formula	symmetry	system	method	remark	result
BaCeAs$_2$	Fd-3m	-	r²SCAN+rVV10	-	formation energy per atom -1.48 eV per atom
In$_2$GeS$_4$	Pnma	-	HSE06+SOC	-	intrinsic Seebeck coefficient at 900 K -446 μV K⁻¹
Ba$_5$Zn$_2$In	I4/mcm	-	r2SCAN meta-GGA	-	volume 42.7 Å³/atom
β-silicon nitride	-	silver hopping between interstitial positions, charge state +1	HSE06 hybrid DFT	this method missed its lab check	E$_m$ along [0 0 1] 0.07 eV
Sc$_2$SiTe$_4$	C2/m	-	HSE06 hybrid DFT	-	calculated VBM–CBM gap 0.62 eV
Cu$_2$TiGa	Fm-3m	-	r2SCAN meta-GGA	-	partial DOS of Cu 3d states at E$_F$ per eV and Cu atom 0.090; partial DOS of Ti 3d states at E$_F$ per eV and Ti atom 1.05; partial DOS of Ga 4s states at E$_F$ per eV and Ga atom 0.008; partial DOS of Ga 4p states at E$_F$ per eV and Ga atom 0.16
Sc$_5$Fe	C2/m	-	r2SCAN meta-GGA	-	volume 21.8 Å³/atom
Sc$_2$Pt$_3$Sn	P-3m1	-	DFT (PBEsol)	-	formation energy per atom -1.02 eV per atom
Ba12Zn11PdZr2S28	P1	-	HSEsol	-	formation energy per atom -1.65 eV per atom
FrNa$_3$Li$_{12}$Ge$_4$O$_{16}$	I4/m	-	r2SCAN meta-GGA	-	main component V$_{zz}$ of the EFG tensor at Fr -1.91 ×10²¹ V/m²; francium electric field gradient (EFG) asymmetry parameter 0.00; main component V$_{zz}$ of the EFG tensor at Ge 3.53 ×10²¹ V/m²; germanium electric field gradient (EFG) asymmetry parameter 0.08; absolute value of the nuclear quadrupole coupling constant of germanium 16.7 MHz; highest ν$_{NQR}$(Ge) 2.79 MHz
Sr$_2$AgAu$_3$As$_4$	P-4m2	-	r2SCAN meta-GGA	-	main component V$_{zz}$ of the EFG tensor at Sr 1.15 ×10²¹ V/m²; strontium electric field gradient (EFG) asymmetry parameter 0.07; absolute value of the nuclear quadrupole coupling constant of strontium 8.47 MHz; highest ν$_{NQR}$(Sr) 1.41 MHz; main component V$_{zz}$ of the EFG tensor at Ag -0.80 ×10²¹ V/m²; silver electric field gradient (EFG) asymmetry parameter 0.00
Ca$_2$LaZn$_3$	P4/mmm	-	r2SCAN meta-GGA	-	formation energy per atom -0.27 eV per atom
VWC	P3m1	-	r2SCAN meta-GGA	-	color coordinate L* 76; a* value 4; CIE b* -2; CIELAB chroma 4
Sr$_4$Ag$_3$Al	Pmm2	-	r2SCAN meta-GGA	-	partial DOS of Sr 4d states at E$_F$ per eV and Sr atom 0.74; partial DOS of Ag 4d states at E$_F$ per eV and Ag atom 0.038; partial DOS of Al 3p states at E$_F$ per eV and Al atom 1.34
MgTi$_5$	P-6m2	-	r²SCAN+SOC	-	near-Fermi-level density of states (DOS, window half-width ≈ 0.2 eV) 0.872 states/eV per atom
Ca$_3$Hf$_2$NbN$_6$	C2/m	-	r2SCAN meta-GGA	-	reflectance at 450 nm 32 %; reflectance at 550 nm 24 %; reflectance at 633 nm 17 %; reflectance at 650 nm 16 %
SrAg3In	Imma	-	r2SCAN meta-GGA	-	ω$_p$ 5.03 eV; Fermi-surface rms average of v$_F$ 7.00 ×10⁵ m/s; resistivity–mean free path product (ρλ) 14.9 ×10⁻¹⁶ Ω m²; lowest free-carrier plasma energy 4.78 eV; max. plasma freq. 5.19 eV; figure of merit ρλ along the optimal transport axis 14.2 ×10⁻¹⁶ Ω m²
Rb$_8$ZrMo$_6$O$_{24}$	C2/m	-	r2SCAN meta-GGA	-	formation energy per atom -2.38 eV per atom
Ca$_2$NiPd$_3$Sn$_4$	P-4m2	-	r2SCAN meta-GGA	-	density of states at the Fermi level with spin-orbit coupling 0.47 per eV per atom
Fe$_2$IrPt$_9$	P4/mmm	-	r2SCAN meta-GGA	metallic, and in good metals electrons carry most of the heat	bulk modulus divided by modulus of rigidity 2.86; longitudinal wave velocity 4.46 km/s; v$_t$ 2.18 km/s; average sound velocity 2.45 km/s; T$_D$ 297 K; κ$_{ph}$,min 0.81 W/m-K
(PCl6)(P5N4Cl12)	P21/m	-	r²SCAN+rVV10	-	hull distance 10 meV atom⁻¹; cohesive energy 3.08 eV per atom; density 2.16 g/cm^3
Y$_2$Ir$_4$CuGa$_3$	P-4m2	iridium-193 Mössbauer spectra	r2SCAN meta-GGA	-	⟨δ⟩ relative to Ir metal 0.53 mm/s
C$_8$H$_{20}$N$_4$P$_2$S$_2$	P2$_1$/c	-	HSE06 hybrid DFT	-	calculated VBM–CBM gap 3.84 eV
MgZr3N	C2/m	-	r2SCAN meta-GGA	-	color coordinate L* 78; a* value 0.00; CIE b* 2; CIELAB chroma 2